Calculated properties

According to LDA, U$_{2}$Pt$_{2}$In in P4/mbm (remark: not the ground state) has a unit cell volume (Z = 2) of 206.3 Å³.

According to r2SCAN+rVV10, Ba$_{2}$SnTe$_{4}$ in Pbam has a unit-cell volume of 538.9 Å³ and a number of formula units Z of 2.

At the GGA-PBEsol level, orthorhombic LiAlSe2 in No. 33 shows a volume of the unit cell (16 atoms) of 367.5 Å³ and a volume per atom of 22.97 Å³.

According to B3LYP, cubic perovskite TlMnCl3 in Pm-3m has a volume of the conventional unit cell of 134.8 Å³ and a number of atoms in the cell of 5.

According to r²SCAN, SrCa3Hf4Sb8 in R-3m has a volume of the unit cell (hexagonal axes, 48 atoms) of 1370 Å³.

At the r²SCAN level, La$_{2}$ScZr$_{4}$S$_{10}$ in C2/m shows a cell volume V (Z = 2) of 726.6 Å³.

At the r²SCAN level, BaSi$_{2}$As$_{2}$ in P4$_{2}$mc shows a unit cell volume (20 atoms) of 505.6 Å³.

At the GGA-PBEsol level, ZrTaAl$_{2}$ in P4/mmm shows a cell volume (Z = 1) of 69.83 Å³.